Computed values

| compound | symmetry | case | theory | remark | result |
|---|---|---|---|---|---|
| RbNaZn2P2 | P-3m1 | interstitial P | r²SCAN with HSE06 band edges | further charges may be stable | unpaired electrons (charge 0) 1; unpaired electrons (charge -1) 0.00 |
| CoYF₅ | C2/c | - | r²SCAN+U shifted to the HSE06 gap | - | refractive index at long wavelengths 1.47; electronic permittivity 2.17; refractive index at 589 nm 1.48; birefringence at long wavelengths 0.020; birefringence at 589 nm 0.021; Abbe number 80 |
| wurtzite GaN | P63mc | C on Ga's site next to F on N's site | hybrid DFT (HSE06) | - | metastable transition level above valence band (+2/+1) 2.97 eV; metastable transition level below conduction band (+2/+1) 0.23 eV; metastable transition level above valence band (+1/0) 2.89 eV; metastable transition level below conduction band (+1/0) 0.31 eV |
| Sn₃Zr₄Sc₂C₃ | C2/c | - | DFT (r2SCAN) | - | mean Bader charge (Sc) 1.59 e; mean Bader charge (Zr) 1.64 e; mean Bader charge (Sn) -1.01 e; mean Bader charge (C) -2.23 e |